Calculated properties

We ran r2SCAN+rVV10 on Sn3I4Br2 (space group P-3m1) and found that its density-of-states mass of conduction electrons is 0.63 m0, its NC (300 K) is 1.3e+19 per cm³, its spacing of the two lowest CBs is 0.11 eV, its hole effective mass mh* is 3.3 m0, its mh* (DOS) is 6.7 m0 and its effective DOS Nv (T = 300 K) is 4.3e+20 per cm³.

When ZnCu₂Ca₅ (space group I4/mcm, No. 140) is calculated with r2SCAN meta-GGA, the Drude plasma energy ħΩ_p is 3.20 eV, the rms electron group velocity at EF is 4.19 ×10⁵ m/s, the λ × ρ0 is 21.0 ×10⁻¹⁶ Ω m², the min. plasma freq. is 2.91 eV, the maximum plasma frequency is 3.34 eV and the ρ × λ (best axis) is 19.2 ×10⁻¹⁶ Ω m².

We ran TM on PbTiScN (space group P6₃mc, No. 186) (remark: doubtful: it includes the strain energy of another functional's geometry) and found that its relative energy vs. the P3̄m1 ordering with 0% heteroatomic pairs is 12.18 meV/atom.

When LaZn3Ga3 (space group P21/m) is calculated with r2SCAN meta-GGA, the shear modulus μ is 36.8 GPa, the Young's modulus is 94.4 GPa, the Poisson's ratio is 0.28, the mass density is 6.90 g cm⁻³, the B is 70.6 GPa and the Ranganathan–Ostoja-Starzewski anisotropy index is 1.0.

When HfY₄As₅ (space group I4/m, No. 87) is calculated with r2SCAN meta-GGA, the 11 component of the elastic stiffness tensor in Voigt notation is 201 GPa, the 12 component of the elastic stiffness tensor in Voigt notation is 45.2 GPa, the 13 component of the elastic stiffness tensor in Voigt notation is 28.5 GPa, the 33 component of the elastic stiffness tensor in Voigt notation is 215 GPa, the 44 component of the elastic stiffness tensor in Voigt notation is 48.0 GPa and the 66 component of the elastic stiffness tensor in Voigt notation is 64.8 GPa.

When HAsO3 (space group P21/c) is calculated with r2SCAN+rVV10, the theoretical minimum direct band gap is 4.53 eV.

When C₁₂H₈Cl₂N₄Ni (space group P2₁/c, No. 14) is calculated with r2SCAN+rVV10, the local magnetic moment on Ni is 1.59 μB and the local magnetic moment on Cl is 0.11 μB.

We ran r2SCAN+D3(BJ) on gamma-InSe (space group R3m) (+1% uniaxial strain along [1-100]) and found that its cell volume per atom is 29.7 A^3/atom.

We ran rVV10 on C6H10O6 (space group C2) (at 6 GPa) and found that its cell volume per atom is 7.3 A^3/atom.

When CaBF₅ (space group C2/c, No. 15) is calculated with r2SCAN meta-GGA (remark: elastically unstable), the 46 component of the elastic stiffness tensor in Voigt notation is -1.1 GPa.

We ran r2SCAN+rVV10 on a film of In(001) on Mg₃NF₃(100) (remark: this method failed a lab check: work of separation) and found that its W_sep is 0.556 J m⁻².

We ran GGA-PBEsol on an In_Pd center in Zn₂Pd₂Ca (space group P4/mbm, No. 127) (1-in-12 replacement) (remark: doubtful) and found that its substitutional energy is 1.48 eV.

We ran HSE12 on GaAlS2Se (space group Cm) (+0.5% biaxial strain in the (100) plane) and found that its cell volume per atom is 23.4 A^3/atom.

When a F_O center in ThOSe (space group P4/nmm, No. 129) (optimal growth conditions for forming the defect) is calculated with r2SCAN with HSE06 band edges (remark: Its formation energy is below zero at every Fermi level, so either the crystal takes up this defect in bulk, or a competing phase that would limit it isn't listed), the formation energy with the Fermi level at midgap is -1.06 eV.

When UHTeI (space group R3m) is calculated with r2SCAN+rVV10, the electronic DOS at the Fermi energy is 0.079 per eV per atom.

We ran r2SCAN meta-GGA on Al₂SrSiO₆ (space group C2/c, No. 15) and found that its strongest infrared line wavenumber is 831 cm^-1, its IR intensity of the most intense mode is 982 km/mol, its total integrated IR intensity is 6569 km/mol and its maximum polar LO phonon wavenumber is 1138 cm^-1.